DFT results

compound & symmetry & functional & refractive index at 589 nm (E ⊥ c) & RI at 589 nm (along c) \\
\hline
K$_2$O$_7$Pb$_2$Ti$_2$ & P$\bar{3}$ & r2SCAN shifted to the HSE06 gap & 2.03 & 1.92 \\